Computed values

crystal	space group	functional	B_0 [GPa]
AsCuS₄Sn	Imma	DFT (r2SCAN)	78
Al₅Cu₅Sc₂	Pmmm	DFT (r2SCAN)	116
Mg3Be4Te7	P21	r²SCAN+rVV10	50
SSe₂	C2	r²SCAN+rVV10	19
CN₂Nb₃V	Immm	MACE-MPA-0 (machine-learned potential)	269
Y2ReC2	Pnma	DFT (r2SCAN)	127
InMg₃N₃	R3m	DFT (r2SCAN)	122
K3Sr2P	P-3m1	DFT (r2SCAN)	8
CoMnP₂Sr	I4̄m2	DFT (r2SCAN)	66
Sr3GeSe4	Pmn21	r²SCAN+rVV10	42
CHf₂Zr₂	C2/m	DFT (PBEsol)	122
IrSe₂Th₃	C2/m	DFT (r2SCAN)	75
Ca3Cu4Zn2	C2/m	DFT (r2SCAN)	58
La6IrTe2	P-62m	r²SCAN+rVV10	52
Al₂CaTe₄	I422	DFT (PBEsol)	31
SrCaMgP2	Cmc21	r²SCAN+rVV10	50
sillenite-type Bi₁₂O₂₀V	-	r²SCAN+U	52
AgCdCsTe₂	I4̄m2	SevenNet-0 (machine-learned potential)	16
Ag₂BaO₄Sn	I222	hybrid DFT (HSE06)	67
LiNi(SO4)F	P-1	r²SCAN+U	73
actinium oxybromide (AcOBr)	P4/nmm	DFT (r2SCAN)	55
Cu2InScO4	P2/m	PET-OMAD-S (machine-learned potential)	138
Ir₂O₆Sc	P3̄1m	DFT (r2SCAN)	186
Cs₂Te₃Th	C2/m	r²SCAN+rVV10	23
BeNa₂O₄Si	I4̄	DFT (r2SCAN)	101
InTe3	Cmcm	r²SCAN+rVV10	40
Pd₄Sn₁₂Y	Im3̄	DFT (r2SCAN)	80
Ca5Au4Ge	P4/mmm	DFT (r2SCAN)	55
H₄NbZr	P4/mmm	DFT (r2SCAN)	160
Ag₂SSe₂Sn	Cmc2₁	DFT (r2SCAN)	47
Ag₂HgSe₃SiTe	Cm	r²SCAN+rVV10	39
O₆RuTi₂	P4₂/mnm	DFT (r2SCAN)	242